## Hf4NbIr3 (I4/mmm)
r²SCAN results
ρλ along the worst axis: 39.1 ×10⁻¹⁶ Ω m²

## CoRh6Pd (C2/m)
r²SCAN results
occupation n_3d per Co atom: 7.5
occupied Co 3d band center relative to the Fermi level: -3.03 eV
occupation n_4d per Rh atom: 8.2
occupied Rh 4d band center relative to the Fermi level: -2.97 eV
occupation n_4d per Pd atom: 9.2
occupied Pd 4d band center relative to the Fermi level: -3.40 eV

## SRO (Cm)
PBEsol+U results
wavenumber ν̃ of the most intense IR line: 431 cm^-1
integrated IR intensity (strongest peak): 1149 km/mol
total infrared intensity: 5634 km/mol
highest longitudinal-optic (LO) polar mode frequency: 732 cm^-1

## SrGe7P12 (R-3)
r²SCAN results
convex hull distance ΔE_hull: 0.0 meV per atom
E_coh: 3.66 eV per atom
ρ: 3.74 g cm⁻³